Crystal  Space group  Case  Method  Result
Ta₅Nb₄Au intermetallic  P4/mmm  -  r2SCAN meta-GGA  unscreened plasma energy of free electrons 5.64 eV; least unscreened plasma energy over polarisations 4.27 eV; lowest plasmon 13.60 eV; plasmonic quality −ε1/ε2 at 633 nm 0.41; sunlight absorbed by an opaque piece 33 %; daylight through a 10 nm film 28 %
Sn2Si3C4Ge  P3m1  -0.5% uniaxial strain along [11-20]  DFT (PBEsol)  density of states within about 0.2 eV of the Fermi level 0.112 states/eV per atom; energy relative to the unstrained cell 0.252 meV/atom; uniaxial stress, positive in tension -1.016 GPa
FeIr₂Zn intermetallic  P4/mmm  -  r2SCAN meta-GGA  calculated band gap with spin-orbit coupling 0.00 eV
Cs4PbO4  P21/c  -  r²SCAN+rVV10  energy above hull 0.0 meV/atom; cohesive energy 3.38 eV/atom; density 5.71 g/cm³; formation energy with spin-orbit coupling -1.408 eV/atom
CH₈CuN₂O₅P₂  C2/c  -  r²SCAN+rVV10  elastic constant (C44) 7.3 GPa; elastic constant (C55) 19.0 GPa; elastic constant (C66) 4.4 GPa; elastic constant (C15) 1.0 GPa; elastic constant (C25) -3.4 GPa; elastic constant (C35) 10.9 GPa
YHfIr2  P4/mmm  -  r2SCAN meta-GGA  shear modulus 58.8 GPa; Young's modulus 158 GPa; Poisson ratio 0.34; density 14.5 g/cm³; hydrostatic bulk modulus 168 GPa; universal anisotropy index 0.04
CdBeSe₂ (cadmium beryllium selenide)  Pmn2₁  -  r2SCAN meta-GGA  field gradient Vzz (Cd) -3.12 ×10²¹ V/m²; field gradient's asymmetry (Cd) 0.15; field gradient Vzz (Be) -0.099 ×10²¹ V/m²; field gradient's asymmetry (Be) 0.32; quadrupole coupling size (Be) 0.126 MHz; highest NQR line (Be) 0.064 MHz
K₃CuH₄ (potassium copper hydride)  Pmmn  -  r2SCAN meta-GGA  nearest neighbours (Cu–H) 1.63 Å; nearest neighbours (K–H) 2.74 Å